DFT results

Crystal; Space group; Method; Shortest Ta–neighbor distance in the first coordination shell [Å]; Distance from Ta to its farthest first-shell neighbor [Å]
C4HfNbTaW; Cm; r²SCAN; 2.215; 2.250